First-principles data

Sn5S3Te2 (C2/m), on the lattice of Pb5S3Te2
functional: DFT-r2SCAN
average nearest-neighbour interatomic distance: 2.845 Å
avg. NN distance at the Sn site (6 neighbors): 3.109 Å

HfZr₄MoSi₄ (P4/m, no. 83), with the lattice vectors of HfTi₄MoSi₄
functional: DFT-r2SCAN
average nearest-neighbour interatomic distance: 2.487 Å
avg. NN distance at the Zr site (6 neighbors): 2.625 Å

HfTiCu(110) surface (P4/nmm, no. 129), 4.3 Å thin film
functional: DFT-r2SCAN
average nearest-neighbour interatomic distance: 2.487 Å
extent of the slab's atomic coordinates along the surface normal: 2.061 Å
shortest interatomic contact: 2.423 Å

Cs2SnGeI6 (R3m), +2% uniaxial strain along [11-20], other dimensions held
functional: DFT-PBEsol
average nearest-neighbour interatomic distance: 3.192 Å
d_min(Sn–first shell): 3.015 Å
largest Sn–ligand distance in the first coordination shell: 3.160 Å

Hg₂SSe (I4̄2d, no. 122)
functional: DFT-r2SCAN
remark: doubtful: two programs disagree under PBEsol
average nearest-neighbour interatomic distance: 2.597 Å
unit-cell parameter c: 12.10 Å

Sc₂InGaN₄ (Amm2, no. 38), uniaxial [100] strain of -3.6%, laterally clamped
functional: DFT-r2SCAN
average nearest-neighbour interatomic distance: 2.017 Å
d_min(N–first shell): 1.973 Å
largest N–ligand distance in the first coordination shell: 2.149 Å

Mg₄Ir₂GeSi(112̄0) surface (P6̄m2, no. 187), 6.3 Å thin film
functional: DFT-r2SCAN
average nearest-neighbour interatomic distance: 2.587 Å
extent of the slab's atomic coordinates along the surface normal: 4.697 Å
shortest interatomic contact: 2.281 Å

HfMgAl2 (P4/mmm), on the lattice of HfZnAl2
functional: DFT-r2SCAN
average nearest-neighbour interatomic distance: 2.844 Å
avg. NN distance at the Mg site (12 neighbors): 2.849 Å

TaNbSi₃C₅ (P3m1, no. 156), uniaxial [11̄00] strain of +2%, laterally clamped
functional: DFT-r2SCAN
average nearest-neighbour interatomic distance: 1.947 Å
d_min(C–first shell): 1.900 Å
largest C–ligand distance in the first coordination shell: 2.153 Å

rubidium silver bismuth chloride(100) surface (I4/m, no. 87), 7.3 Å thin film
functional: DFT-HSE06
average nearest-neighbour interatomic distance: 2.670 Å
extent of the slab's atomic coordinates along the surface normal: 6.979 Å
shortest interatomic contact: 2.376 Å

Y4CuAuZn2 (Pmm2), on the lattice of Y4CdAuZn2
functional: DFT-r2SCAN
average nearest-neighbour interatomic distance: 3.090 Å
avg. NN distance at the Cu site (14 neighbors): 3.326 Å

TiNb₂(001) surface (Cmcm, no. 63), 7.1 Å thin film
functional: DFT-r2SCAN
average nearest-neighbour interatomic distance: 2.696 Å
extent of the slab's atomic coordinates along the surface normal: 4.700 Å
shortest interatomic contact: 2.623 Å